DFT results

We ran RPBE on tetragonal Cu$_{3}$Te$_{2}$ (P4/nmm, #129) (compare: elements) and found that its GGA-RPBE energy gap is 0.00 eV.
When cubic tantalum nitride (compare: structure) is calculated with RPBE, the GGA-RPBE energy gap is 0.00 eV. Measurements on it find a band gap of 0 eV (NaCl type, a metal, no gap).
When orthorhombic CoPW (Pnma, #62) (compare: mixture) is calculated with RPBE, the GGA-RPBE energy gap is 0.00 eV.
When orthorhombic AlOF (aluminum oxyfluoride) (Pmmn, #59) (compare: mixture) is calculated with RPBE, the GGA-RPBE energy gap is 5.37 eV.
We ran RPBE on hexagonal Ga$_{4}$NbNi$_{5}$ (P6$_{3}$/mmc, #194) (compare: mixture) and found that its GGA-RPBE energy gap is 0.00 eV.
We ran RPBE on orthorhombic B$_{2}$Ni$_{7}$P$_{5}$Ta$_{7}$ (Amm2, #38) (compare: mixture) and found that its GGA-RPBE energy gap is 0.00 eV.